{"formula": "Tl3PuBr6", "sg": "P2_1/c, #14", "xc": "r²SCAN+U", "E above hull [meV/atom]": 22, "density ρ [g/cm³]": 5.97}
{"formula": "C7H6Cl3NO3", "sg": "P2_12_12_1, #19", "xc": "r²SCAN+rVV10", "E above hull [meV/atom]": 260, "cohesive energy (E_coh) [eV atom⁻¹]": 4.65, "density ρ [g/cm³]": 1.89}
{"formula": "Ag2CuZnF6", "sg": "P2_1/c, #14", "xc": "r²SCAN", "E above hull [meV/atom]": 8, "cohesive energy (E_coh) [eV atom⁻¹]": 3.43, "density ρ [g/cm³]": 6.12}
{"formula": "La2I5", "sg": "P21/m", "xc": "r²SCAN+rVV10", "E above hull [meV/atom]": 0.0, "cohesive energy (E_coh) [eV atom⁻¹]": 3.97, "density ρ [g/cm³]": 5.41, "heat of formation with spin-orbit effects included [eV atom⁻¹]": -1.711}
{"formula": "Ba2AcMoO6", "sg": "P21/c", "xc": "r²SCAN+U", "E above hull [meV/atom]": 51, "density ρ [g/cm³]": 6.95, "heat of formation with spin-orbit effects included [eV atom⁻¹]": -2.937}
{"formula": "AlSbSe3", "sg": "Cmc2_1, #36", "xc": "r²SCAN+rVV10", "E above hull [meV/atom]": 32, "cohesive energy (E_coh) [eV atom⁻¹]": 3.54, "density ρ [g/cm³]": 4.65, "heat of formation with spin-orbit effects included [eV atom⁻¹]": -0.604}
{"formula": "Pb4PoS3", "sg": "Amm2, #38", "xc": "r²SCAN+rVV10", "E above hull [meV/atom]": 56, "cohesive energy (E_coh) [eV atom⁻¹]": 3.54, "density ρ [g/cm³]": 8.12, "heat of formation with spin-orbit effects included [eV atom⁻¹]": -0.414}
{"formula": "Hf2FePtSb2", "sg": "I-42d, #122", "xc": "r²SCAN", "E above hull [meV/atom]": 0.0, "cohesive energy (E_coh) [eV atom⁻¹]": 5.44, "density ρ [g/cm³]": 11.87, "heat of formation with spin-orbit effects included [eV atom⁻¹]": -0.740}
{"formula": "Cs4NiP2S8", "sg": "P-1, #2", "xc": "r²SCAN+rVV10", "E above hull [meV/atom]": 0.0, "cohesive energy (E_coh) [eV atom⁻¹]": 3.68, "density ρ [g/cm³]": 3.40}
{"formula": "FrI2F", "sg": "P4/mmm", "xc": "r²SCAN+rVV10", "E above hull [meV/atom]": 22, "density ρ [g/cm³]": 5.34, "heat of formation with spin-orbit effects included [eV atom⁻¹]": -1.438}
{"formula": "Ba3WP4", "sg": "Pbca, #61", "xc": "r²SCAN+rVV10", "E above hull [meV/atom]": 0.0, "cohesive energy (E_coh) [eV atom⁻¹]": 4.70, "density ρ [g/cm³]": 4.67, "heat of formation with spin-orbit effects included [eV atom⁻¹]": -1.039}
{"formula": "Co5RhO8", "sg": "R-3m, #166", "xc": "r²SCAN+U", "E above hull [meV/atom]": 3, "density ρ [g/cm³]": 6.33}
{"formula": "RaMg2H6", "sg": "P4/mmm, #123", "xc": "r²SCAN", "E above hull [meV/atom]": 53, "cohesive energy (E_coh) [eV atom⁻¹]": 2.45, "density ρ [g/cm³]": 3.57, "heat of formation with spin-orbit effects included [eV atom⁻¹]": -0.350}
{"formula": "CaYAgSe2S", "sg": "Cmcm", "xc": "r²SCAN", "E above hull [meV/atom]": 73, "cohesive energy (E_coh) [eV atom⁻¹]": 4.56, "density ρ [g/cm³]": 5.04}
{"formula": "Cu2HgO4", "sg": "I4_1/amd, #141", "xc": "r²SCAN", "E above hull [meV/atom]": 40, "cohesive energy (E_coh) [eV atom⁻¹]": 3.32, "density ρ [g/cm³]": 7.47, "heat of formation with spin-orbit effects included [eV atom⁻¹]": -0.523}
{"formula": "C17H14O2", "sg": "Cc, #9", "xc": "r²SCAN+rVV10", "E above hull [meV/atom]": 186, "cohesive energy (E_coh) [eV atom⁻¹]": 5.24, "density ρ [g/cm³]": 1.38}